Computed values

We ran r²SCAN on tetragonal CdBeS2 (space group I-42d, No. 122) and found that its unit cell volume is 304.6 Å³ and its number of formula units Z is 4. When monoclinic CeNd5N6 (space group C2/m, No. 12) is calculated with r²SCAN, the cell volume V (Z = 2) is 404.4 Å³. When monoclinic InGaSb2 (space group Cm, No. 8) is calculated with LDA, the volume of the unit cell is 245.9 Å³, the number of formula units Z is 2 and the volume per atom is 30.74 Å³. We ran PBEsol on In2AlN3 (space group Cmc21) and found that its volume of the conventional unit cell is 325.0 Å³ and its number of formula units Z is 4. We ran MACE-MPA-0 (machine-learned potential) on tetragonal KSbHf2O6 (space group I-42m, No. 121) and found that its cell volume V (Z = 2) is 272.6 Å³. We ran optPBE-vdW on CaCoNiGe2 (space group I-4m2) and found that its volume of the unit cell (10 atoms) is 167.6 Å³. We ran r²SCAN on orthorhombic ordered Zr0.5Ti2.5Sn (space group Pmm2, No. 25) and found that its unit cell volume is 149.9 Å³ and its number of atoms in the cell is 8. When rhombohedral V3Cr3RhGa (space group R3, No. 146) is calculated with PBEsol, the unit cell volume (hexagonal axes, Z = 3) is 301.3 Å³. When triclinic CeInSiS4 (space group P-1, No. 2) is calculated with r2SCAN+rVV10, the unit cell volume (Z = 2) is 346.8 Å³. We ran r²SCAN on orthorhombic HfCoGe (space group Pnma, No. 62) and found that its unit cell volume (12 atoms) is 179.3 Å³ and its volume per atom is 14.94 Å³. When tetragonal ordered Mg0.4Cd0.4Zn0.2Te (space group I-4m2, No. 119) is calculated with LDA, the unit cell volume is 630.6 Å³, the number of atoms in the cell is 20 and the volume per atom is 31.53 Å³. We ran r²SCAN on Nb4C2AsS (space group P-6m2) and found that its unit cell volume is 112.6 Å³, its number of atoms in the cell is 8 and its volume per atom is 14.08 Å³.